Simulation summary

- Zn2Mn3Ge5 (P4/mmm, No. 123): DFT (r2SCAN) unit cell volume 162.9 Å³, number of atoms in the cell 10
- HfAl2SrO6 (P4/mmm, No. 123): DFT-PBEsol unit cell volume (Z = 1) 99.97 Å³, volume per atom 9.997 Å³
- Na3TeF (Pm-3m, No. 221): hybrid DFT (HSE06) unit cell volume 103.0 Å³, number of formula units Z 1
- TaAgSi2O7 (P4bm, No. 100): DFT (r2SCAN) volume of the conventional unit cell 601.9 Å³, number of atoms in the cell 44
- W3Nb (P4_2/mmc, No. 131): PET-MAD-S 1.6 (machine-learned potential) cell volume V 133.2 Å³, number of atoms in the cell 8
- ScAt3 (Cmcm, No. 63): rVV10 volume of the conventional unit cell (16 atoms) 643.0 Å³
- PdMgY2O5 (P2/c, No. 13): DFT (r2SCAN) cell volume V (36 atoms) 483.8 Å³, volume per atom 13.44 Å³
- ZrTaCN (R3m, No. 160): r2SCAN+SOC unit cell volume (hexagonal axes) 139.8 Å³, number of atoms in the cell 12
- CdSr2As2 (Cmc2_1, No. 36): HSE06+D3 cell volume 544.0 Å³, number of formula units Z 4, volume per atom 27.20 Å³
- MoNb2ZrN4 (P2/m, No. 10): DFT-PBEsol cell volume 85.89 Å³, number of formula units Z 1
- Te (P2_12_12_1, No. 19): DFT (r2SCAN) cell volume (16 atoms) 630.0 Å³
- ZrLa2CaSe6 (P2_1/c, No. 14): DFT (r2SCAN) volume of the unit cell 535.4 Å³, number of formula units Z 2
- AlNaSiTe4 (I-4, No. 82): hybrid DFT (HSE06) cell volume V 493.9 Å³, number of formula units Z 2, volume per atom 35.28 Å³
- Pr2(C2O4)(HPO3)2·4H2O (P-1, No. 2): DFT (r2SCAN) unit cell volume (Z = 1) 340.5 Å³
- In5C3 (P-3m1, No. 164): DFT (r2SCAN) cell volume V 366.6 Å³, number of formula units Z 2, volume per atom 22.91 Å³
- NiTiLa2O6 (R-3, No. 148): DFT-PBEsol cell volume (hexagonal axes, Z = 3) 352.7 Å³, volume per atom 11.76 Å³
- CdAg2GeTeSe3 (Cm, No. 8): MACE-MPA-0 (machine-learned potential) conventional cell volume (16 atoms) 462.2 Å³
- Li2RbAs (Fm-3m, No. 225): PET-MAD-S 1.6 (machine-learned potential) unit-cell volume (Z = 4) 348.4 Å³
- β-quartz GeO2: DFT-PBEsol volume of the conventional unit cell 147.8 Å³, number of formula units Z 3, volume per atom 16.43 Å³
- CrLaSb3 (Pbcm, No. 57): SevenNet-l3i5 (machine-learned potential) unit-cell volume (20 atoms) 517.7 Å³
- PdMnMg (P4/mmm, No. 123): DFT (r2SCAN) unit cell volume 195.7 Å³, number of formula units Z 4
- LaCoGeN (P4/nmm): MACE-MPA-0 (machine-learned potential) volume of the conventional unit cell (8 atoms) 127.6 Å³
- GaNaCs2Cl6 (Fm-3m, No. 225): DFT (r2SCAN) conventional cell volume (Z = 4) 1101 Å³
- ZnRuCoTi (P4mm, No. 99): DFT (r2SCAN) unit-cell volume (Z = 1) 52.88 Å³